Calculated properties

Crystal & Space group & Functional & Result \\
\hline
monoclinic BiSb3S6 & P21/m, No. 11 & r2SCAN+rVV10 and r2SCAN & Fröhlich coupling constant α for electrons 1.34; electron polaron binding energy 35 meV; Fröhlich polaron coupling constant for holes 2.71; hole polaron binding energy 68 meV; average longitudinal optical (LO) phonon energy 25 meV \\
monoclinic NaBS2O8 & P2/c, No. 13 & r2SCAN meta-GGA & Fröhlich coupling constant α for electrons 2.85; electron polaron binding energy 194 meV; conduction-band polaron mass 1.1 m0; Fröhlich polaron coupling constant for holes 7.82; average longitudinal optical (LO) phonon energy 66 meV \\
trigonal InSiS3 & P-31m, No. 162 & r2SCAN+rVV10 and r2SCAN & Fröhlich coupling constant α for electrons 0.672; electron polaron binding energy 22 meV; conduction-band polaron mass 0.25 m0; Fröhlich polaron coupling constant for holes 1.95; hole polaron binding energy 65 meV; polaron effective mass mp* (holes) 2.4 m0 \\
triclinic V3BiSr2O11 & P-1, No. 2 & r2SCAN meta-GGA & Fröhlich coupling constant α for electrons 8.44; Fröhlich polaron coupling constant for holes 7.90; average longitudinal optical (LO) phonon energy 47 meV \\
orthorhombic AlZnON & Pmc21, No. 26 & r2SCAN meta-GGA & Fröhlich coupling constant α for electrons 0.938; electron polaron binding energy 72 meV; conduction-band polaron mass 0.33 m0; Fröhlich polaron coupling constant for holes 1.83; hole polaron binding energy 143 meV; polaron effective mass mp* (holes) 1.5 m0 \\
MgTiIrAl & F-43m & r2SCAN meta-GGA & Fröhlich coupling constant α for electrons 0.502; electron polaron binding energy 15 meV; conduction-band polaron mass 0.94 m0; Fröhlich polaron coupling constant for holes 0.527; hole polaron binding energy 16 meV; polaron effective mass mp* (holes) 1.1 m0 \\
K2ThF6 & P-62m & r2SCAN meta-GGA & Fröhlich coupling constant α for electrons 9.47; Fröhlich polaron coupling constant for holes 13.8; average longitudinal optical (LO) phonon energy 46 meV \\
Cd4TeSe3 & R3m & r2SCAN+rVV10 and r2SCAN & Fröhlich coupling constant α for electrons 0.326; electron polaron binding energy 7.9 meV; conduction-band polaron mass 0.090 m0; Fröhlich polaron coupling constant for holes 0.997; hole polaron binding energy 24 meV \\
monoclinic tribarium tungstate & C2/m, No. 12 & r2SCAN meta-GGA & Fröhlich coupling constant α for electrons 2.92; electron polaron binding energy 175 meV; conduction-band polaron mass 1.5 m0; Fröhlich polaron coupling constant for holes 4.55; hole polaron binding energy 278 meV; polaron effective mass mp* (holes) 6.3 m0 \\
triclinic Zr3Y4O12 & P-1, No. 2 & r2SCAN meta-GGA & Fröhlich coupling constant α for electrons 3.44; electron polaron binding energy 272 meV; conduction-band polaron mass 4.2 m0; Fröhlich polaron coupling constant for holes 4.33; hole polaron binding energy 346 meV; average longitudinal optical (LO) phonon energy 75 meV \\
trigonal AgSbTeO6 & P-31c, No. 163 & r2SCAN meta-GGA & Fröhlich coupling constant α for electrons 1.42; electron polaron binding energy 69 meV; conduction-band polaron mass 0.44 m0 \\
monoclinic ZrTl2S3 & P21/m, No. 11 & r2SCAN+rVV10 and r2SCAN & Fröhlich coupling constant α for electrons 2.04; electron polaron binding energy 58 meV; Fröhlich polaron coupling constant for holes 1.26; hole polaron binding energy 37 meV; polaron effective mass mp* (holes) 0.54 m0; average longitudinal optical (LO) phonon energy 28 meV \\
orthorhombic Li2NaAsO4 & Pmn21, No. 31 & r2SCAN meta-GGA & Fröhlich coupling constant α for electrons 2.27; electron polaron binding energy 159 meV; conduction-band polaron mass 0.82 m0; Fröhlich polaron coupling constant for holes 6.10; average longitudinal optical (LO) phonon energy 68 meV \\
TiCoBi & F-43m & r2SCAN meta-GGA & Fröhlich coupling constant α for electrons 0.482; electron polaron binding energy 18 meV; conduction-band polaron mass 2.1 m0; Fröhlich polaron coupling constant for holes 0.344; hole polaron binding energy 13 meV; polaron effective mass mp* (holes) 1.1 m0 \\
P2-type sodium cobalt oxide & - & r2SCAN+U & Fröhlich coupling constant α for electrons 1.35; electron polaron binding energy 93 meV; conduction-band polaron mass 1.6 m0; Fröhlich polaron coupling constant for holes 2.23; hole polaron binding energy 157 meV; polaron effective mass mp* (holes) 5.5 m0 \\
half-Heusler SnPdTi & - & r2SCAN meta-GGA & Fröhlich coupling constant α for electrons 0.201; electron polaron binding energy 6.0 meV; conduction-band polaron mass 0.98 m0; Fröhlich polaron coupling constant for holes 0.243; hole polaron binding energy 7.3 meV; polaron effective mass mp* (holes) 1.5 m0 \\
InPSe3S & P1 & r2SCAN+rVV10 and r2SCAN & Fröhlich coupling constant α for electrons 1.38; electron polaron binding energy 30 meV; conduction-band polaron mass 1.2 m0; Fröhlich polaron coupling constant for holes 1.23; hole polaron binding energy 27 meV; polaron effective mass mp* (holes) 0.87 m0 \\
trigonal GaBaGeH & P3m1, No. 156 & r2SCAN meta-GGA & Fröhlich coupling constant α for electrons 0.107; electron polaron binding energy 3.8 meV; conduction-band polaron mass 0.046 m0; Fröhlich polaron coupling constant for holes 0.284; hole polaron binding energy 10 meV; polaron effective mass mp* (holes) 0.47 m0 \\
rhombohedral ScZn2BiO6 & R3, No. 146 & r2SCAN meta-GGA & Fröhlich coupling constant α for electrons 1.37; electron polaron binding energy 87 meV; conduction-band polaron mass 0.47 m0; Fröhlich polaron coupling constant for holes 4.74; hole polaron binding energy 317 meV; polaron effective mass mp* (holes) 17 m0 \\
hexagonal magnesium boron nitride & P63/m, No. 176 & r2SCAN meta-GGA & Fröhlich coupling constant α for electrons 0.974; electron polaron binding energy 78 meV; conduction-band polaron mass 0.40 m0; Fröhlich polaron coupling constant for holes 2.39; hole polaron binding energy 197 meV; polaron effective mass mp* (holes) 3.3 m0 \\
rhombohedral NiZnLa2O6 & R-3, No. 148 & r2SCAN+U & Fröhlich coupling constant α for electrons 1.62; electron polaron binding energy 80 meV; conduction-band polaron mass 1.6 m0; average longitudinal optical (LO) phonon energy 48 meV \\
rhombohedral AgBiSe2 & R-3m & r2SCAN meta-GGA & Fröhlich coupling constant α for electrons 0.520; electron polaron binding energy 8.9 meV; conduction-band polaron mass 0.20 m0; Fröhlich polaron coupling constant for holes 0.648; hole polaron binding energy 11 meV; polaron effective mass mp* (holes) 0.29 m0 \\
tetragonal TiCu4Se4 & I-42m, No. 121 & r2SCAN meta-GGA & Fröhlich coupling constant α for electrons 0.195; electron polaron binding energy 5.6 meV; conduction-band polaron mass 1.0 m0; average longitudinal optical (LO) phonon energy 29 meV \\
triclinic Bi2Ba4O9 & P-1, No. 2 & r2SCAN meta-GGA & Fröhlich coupling constant α for electrons 2.77; electron polaron binding energy 128 meV; conduction-band polaron mass 1.4 m0; average longitudinal optical (LO) phonon energy 44 meV \\
triclinic Na2B2O4(OH)4·6H2O & P-1, No. 2 & r2SCAN+rVV10 and r2SCAN & Fröhlich coupling constant α for electrons 6.75; Fröhlich polaron coupling constant for holes 16.6; average longitudinal optical (LO) phonon energy 54 meV \\
Y2MgZrO6 & P21/c & r2SCAN meta-GGA & Fröhlich coupling constant α for electrons 3.37; electron polaron binding energy 247 meV; conduction-band polaron mass 2.9 m0; Fröhlich polaron coupling constant for holes 4.74; hole polaron binding energy 362 meV; average longitudinal optical (LO) phonon energy 70 meV \\
orthorhombic BiBaO2I & Cmcm, No. 63 & r2SCAN meta-GGA & Fröhlich coupling constant α for electrons 2.72; electron polaron binding energy 93 meV; conduction-band polaron mass 1.4 m0; Fröhlich polaron coupling constant for holes 5.78; average longitudinal optical (LO) phonon energy 35 meV \\
SrGa2S4 & Cccm & r2SCAN meta-GGA & Fröhlich coupling constant α for electrons 1.40; electron polaron binding energy 47 meV; conduction-band polaron mass 0.61 m0; Fröhlich polaron coupling constant for holes 2.11; hole polaron binding energy 72 meV; polaron effective mass mp* (holes) 1.5 m0 \\
monoclinic Ti3O3N2 & Cm, No. 8 & r2SCAN meta-GGA & Fröhlich coupling constant α for electrons 1.48; electron polaron binding energy 135 meV; average longitudinal optical (LO) phonon energy 90 meV \\
gamma-diindium triselenide & P61, No. 169 & r2SCAN+rVV10 and r2SCAN & Fröhlich coupling constant α for electrons 0.642; electron polaron binding energy 14 meV; conduction-band polaron mass 0.17 m0; Fröhlich polaron coupling constant for holes 1.71; hole polaron binding energy 38 meV \\
cinnabar (mercuric sulfide) & P3221, No. 154 & r2SCAN+rVV10 and r2SCAN & Fröhlich coupling constant α for electrons 1.54; electron polaron binding energy 30 meV; conduction-band polaron mass 0.79 m0; average longitudinal optical (LO) phonon energy 19 meV \\
orthorhombic CdNdCsTe3 & Cmcm, No. 63 & r2SCAN+rVV10 and r2SCAN & Fröhlich coupling constant α for electrons 1.81; electron polaron binding energy 30 meV; conduction-band polaron mass 0.82 m0; Fröhlich polaron coupling constant for holes 1.71; hole polaron binding energy 28 meV; polaron effective mass mp* (holes) 0.66 m0 \\